Formula	Symmetry	Method	Bulk modulus [GPa]
CaIrZnIn	C2/m, No. 12	r2SCAN	64
Ag3MnF6	P21/c	r2SCAN+U	58